Crystal & Theory & Specific interface energy γ$_{i}$ [J/m2] \\
\hline
RhO2 on CdS(0001) & r2SCAN meta-GGA & -0.11 \\
β-Ga$_{2}$O$_{3}$ (100) contacted by Mo$_{2}$C & r2SCAN meta-GGA & 2.56 \\
diamond (110) contacted by Ir & r2SCAN meta-GGA & 4.18 \\
IrGe on 6H-SiC(000-1) & r2SCAN meta-GGA & 1.25 \\